DFT (r2SCAN) gives SrIn2Po4 (Cccm, orthorhombic) a total spin moment per formula unit of 0.00 μB.

DFT (r2SCAN) gives DyScOS2 (P4/nmm, tetragonal) (remark: 4f moments left out) a net moment of 0.00 μB/formula unit.

rev-vdW-DF2 gives Mn2PtPdNi2 (P4/mmm, tetragonal) (remark: another spin order may be lower) a magnetic moment per formula unit of 9.09 μB.

AM05 gives rock-salt europous oxide a total magnetic moment of 6.9 μB per formula unit.

DFT (LDA) gives Sc2TiInO6 (R3, rhombohedral) (remark: another spin order may be lower) a total magnetic moment of 0.98 μB per formula unit.

OFR2 predicts that Fe4Co6AlGa (C2/m) (remark: another spin order may be lower) has a net moment of 19.70 μB/formula unit.

HSEsol predicts that Cs3AuPb4 (Pmmn) has a magnetic moment of 0.00 μB per formula unit.

DFT (r2SCAN) gives cubic double perovskite Ba2YbTaO6 a net moment per formula unit of 1.0 μB.

r2SCAN+rVV10 predicts that Th2TeI2 (R-3m) has a net magnetic moment of 0.00 μB/formula unit.

r2SCAN+rVV10 gives TlLuMgS3 (P2_1/m, monoclinic) a total spin moment of 0.00 μB per formula unit.

r2SCANh gives AgGa24B7N32 (P1, triclinic) (remark: the magnetic order is undecided) a total spin moment of 2.00 μB per formula unit.

DFT (r2SCAN) predicts that Fe4Pt4Ni3Pd (P1, triclinic) (remark: another spin order may be lower) has a total magnetic moment of 16.88 μB per formula unit.

DFT (r2SCAN) gives LiAgPd2F8 (Cmmm, orthorhombic) a total spin moment of 0.00 μB/formula unit.

DFT (r2SCAN) gives Ni3Ga4Ge3 (Im-3m) a total magnetic moment per formula unit of 0.00 μ_B.

hybrid DFT (HSE06) predicts that HoRh (Pm-3m, cubic) (remark: 4f moments left out) has a total magnetic moment of 0.00 μB/formula unit.

r2SCAN+rVV10 gives Hf5Sn2Sb2 (Cmcm, orthorhombic) a magnetic moment per formula unit of 0.00 μB.

r2SCAN+U+rVV10 gives SrAgFe2Cl8 (C2/m, monoclinic) a magnetic moment per formula unit of 0.00 μB.

rSCAN predicts that antiperovskite Co3InN has a magnetic moment of 3.22 μB/formula unit.

DFT (r2SCAN) predicts that ScZrFeCo (P4mm, tetragonal) has a net magnetic moment of 0.0 μB per formula unit.

DFT (r2SCAN) gives Y3ThP4 (Cmmm) a net moment per formula unit of 0.00 μB.

HSEsol gives barium nickel tetrafluoride (BaNiF4) (Cmc2_1, orthorhombic) (remark: in its own antiferromagnetic order) a magnetic moment per formula unit of 0.00 μB.

r2SCAN-L gives inverse Heusler Mn2NiGa (F-43m, cubic) a net magnetic moment of 7.54 μB per formula unit.

HSE06+D3 gives HgZnI4 (P21/m) a net magnetic moment of 0.00 μB/formula unit.

DFT (r2SCAN) gives PrCuAl3 (I4mm, tetragonal) (remark: 4f moments left out) a magnetic moment of 0.00 μB/formula unit.